Simulation summary

Calculations on Ba2CoF6 [P-1] with r2SCAN+U shifted to the HSE06 gap yield a lowest photon energy with direct absorption coefficient α_dir ≥ 1 μm⁻¹ of 6.36 eV, a calculated energy difference ΔE (absorption onset minus band gap) of 1.30 eV, a lowest photon energy with direct absorption coefficient α_dir ≥ 10 μm⁻¹ of 6.97 eV, a direct absorption coefficient at 589 nm of 0.00 per μm and a photovoltaic efficiency limit of a 0.5 μm film from direct optical transitions of 0.0 %.

With r2SCAN+U+rVV10, we obtain for RbSrFeBr5 [C2/c] a net magnetization of 0.00 μB per atom.

With r2SCAN, we obtain for AcScMoO6 [P312] a V/N of 14.4 Å³/atom.

With r2SCAN, we obtain for Fe3AlC [R-3m] a √⟨u_c²⟩ of Fe at 298 K of 0.070 angstrom, a Fe RMS displacement ⊥ c at 298 K of 0.070 angstrom, a √⟨u_c²⟩ of Al at 298 K of 0.091 angstrom, an Al RMS displacement ⊥ c at 298 K of 0.075 angstrom, a √⟨u_c²⟩ of C at 298 K of 0.061 angstrom and a C RMS displacement ⊥ c at 298 K of 0.062 angstrom.

Calculations on Ta2TiN3 [P-62c] with r2SCAN yield a V/N of 11.0 Å³/atom.

With r2SCAN+rVV10, we obtain for Cs2Au2TiTe4 [C222] a Cs-projected mean phonon frequency of 56 cm-1, an Au-projected mean phonon frequency of 60 cm-1, a Ti-projected mean phonon frequency of 241 cm-1 and a Te-projected mean phonon frequency of 106 cm-1.

Calculations on CdHfO3 [R-3] (using the CaHfO3 cell parameters) with PBEsol yield a lowest zone-center optical phonon frequency (negative if imaginary) of 96.53 cm-1, an average ε_∞ of 4.772, a n_avg (long-wavelength limit, mean over directions) of 2.184 and a birefringence n_∥ − n_⊥ relative to the optic axis of -0.068.

Calculations on Y2Ag2Sn [P4/mbm] with r2SCAN yield a V/N of 23.8 Å³/atom.

With r2SCAN+rVV10, we obtain for Ac2GeCl2 [P-3m1] a formation energy per atom of -2.02 eV per atom.

Calculations on Y4Al4O11 [Pm] with r2SCAN yield a refractive index for polarisation parallel to the b-axis of 2.090, a refractive index for light polarized at θ = 35° from z and φ = 180° from x of 2.153 and a refractive index for light polarized at θ = 55° from z and φ = 0° from x of 2.222.

Calculations on MoTeSe on MoTeS with HSE06 with r2SCAN's spin-orbit shift yield a calculated E_g(MoTeS) of 1.49 eV and a calculated E_g(MoTeSe) of 1.59 eV.

With r2SCAN, we obtain for Y5AgAu2 [I4/mcm] an average Bader volume per Y atom of 19.4 Å3, an average Bader volume per Ag atom of 39.8 Å3 and an average Bader volume per Au atom of 35.9 Å3.

Calculations on YPd2Al9 [I41/amd] with r2SCAN yield an Im ε_inter at ħω = 3 eV of 16 and an Im ε_inter at ħω = 5 eV of 6.2.

Calculations on La2Mg6Ge3 [P-62m] with r2SCAN yield a number of 4p electrons per germanium atom in filled states of 3.9 and a band center ε_4p − E_F of occupied Ge states of -2.37 eV.

Calculations on Ag5Al7 [Amm2] with r2SCAN yield an average DOS within approximately ±0.4 eV of the Fermi level of 0.278 states/eV per atom.

With r2SCAN, we obtain for Ca2Ir2ZnGe3 [Cm] a C11 of 100 GPa, a C12 of 39.7 GPa, a C13 of 23.2 GPa, a C22 of 182 GPa, a C23 of 90.3 GPa and a C33 of 100 GPa.

With r2SCAN, we obtain for Ti5Ge2As2 [Cmce] an average QTAIM charge of Ti of 1.27 e, an average QTAIM charge of Ge of -1.53 e and an average QTAIM charge of As of -1.64 e.

With the study of a defect in DD-RSH-CAM (with r2SCAN's lattice and size correction), we obtain for the Hf interstitial (Hf_i) in B-Ta2O5 [C2/c] a DD-RSH-CAM energy separation between the deepest defect level and the nearer of the VBM and CBM of 1.12 eV.

With r2SCAN with HSE06 band edges, we obtain for O on F's site in K2LiGaF6 [Fm-3m] a number of unpaired electrons per defect of charge +1 of 2, a number of unpaired electrons per defect of charge 0 of 1 and a number of unpaired electrons per defect of charge -1 of 0.00.

With r2SCAN+rVV10, we obtain for In(TeO3)Cl [P21/c] an In-projected mean phonon frequency of 157 cm-1, a Te-projected mean phonon frequency of 186 cm-1, a Cl-projected mean phonon frequency of 171 cm-1 and an O-projected mean phonon frequency of 427 cm-1.

With HSE06, we obtain for Ag7BiF12 [R-3] a highest Ag on-site moment magnitude within atom-centered spheres of 0.21 μ_B and a highest F on-site moment magnitude within atom-centered spheres of 0.10 μ_B.

With r2SCAN, we obtain for amorphous Zr3Ta2 alloy (remark: a learned potential made the glass) a mass density (ρ) of 9.901 g cm⁻³, a mean coordination number of 12.457, a mean nearest-neighbour bond distance of 3.121 angstrom and a formation energy relative to the pure elements of 0.171 eV per atom.

Calculations on HfNbMo4 [Cmmm] with r2SCAN yield a number of 5d electrons per hafnium atom in filled states of 3.0, a band center ε_5d − E_F of occupied Hf states of -2.12 eV, a number of 4d electrons per niobium atom in filled states of 4.1, a band center ε_4d − E_F of occupied Nb states of -2.14 eV, a number of 4d electrons per molybdenum atom in filled states of 5.2 and a band center ε_4d − E_F of occupied Mo states of -2.23 eV.

With r2SCAN+rVV10, we obtain for PtSnO4 [Pmma] (spin polarisation off) a calculated density of 9.17 g cm⁻³, a cohesive energy per atom of 4.78 eV per atom and a DOS at E_F of 0.125 per eV per atom.

With r2SCAN+SOC, we obtain for VMn5Co6 [Cmmm] a magnetic anisotropy constant K of 0.068 MJ/m³, a magneto-crystalline anisotropy energy E_MCA of 0.0049 meV per magnetic atom, an anisotropy field B_a of 0.092 T, a hardness parameter κ of 0.16, a theoretical maximum energy product of 128 kJ/m³ and a total spin magnetisation (μ₀M_spin) of 1.84 T.

Calculations on Au8Ga2Si [C2/m] with r2SCAN yield a colour parameter L* of 88, a colour parameter a* of 0.00, a CIELAB b* of 2 and a chroma C* of 2.

Calculations on Hf2TiN3 [P-3m1] (double counting: following, bands: r2scan, kelvin: 600, wavelength: 5000) with r2SCAN+DMFT at 600 K with no U on the anions, paramagnetic, from the conductivity under 0.5 eV yield a ħω_p (DMFT, σ(ω) integrated from 0 to 0.5 eV) of 7.53 eV.

With r2SCAN with HSE06 band edges, we obtain for the Ag/Si (110) metal-semiconductor junction (remark: this method failed a lab check: a barrier's change between two contacts on one III–V crystal; this method failed a lab check: a barrier's change between two nitrides or other such compounds on Si or Ge) an n-type SBH of 0.67 eV and a p-type SBH of 0.44 eV. In the lab, Ag on Si shows a Schottky barrier for electrons of 0.76 eV ((111) face, (1x1) interface, laterally homogeneous, I/V) and a Schottky barrier for holes of 0.55 eV (p-type).

With r2SCAN+SOC, we obtain for Ca3CdSe4 [P4/mmm] a bandgap (r2SCAN, SOC included) of 1.54 eV.

With r2SCAN, we obtain for HfTiZn2 [Fm-3m] an Im ε_inter at ħω = 3 eV of 15 and an Im ε_inter at ħω = 5 eV of 8.2.

Calculations on GdCoOsSi2 [I-4m2] with r2SCAN yield a V/N of 15.9 Å³/atom.

With PBEsol+DMFT at 600 K with a fixed double counting, paramagnetic, we obtain for HfTiCrC [P4mm] (double counting: fixed, bands: pbesol, kelvin: 600) a DMFT spectral gap in the paramagnetic state of 0.0 eV, a largest long-time local moment (z component, paramagnetic DMFT) of 2.68 μ_B and a maximum root-mean-square z component of the instantaneous local moment in DMFT of 3.15 μ_B.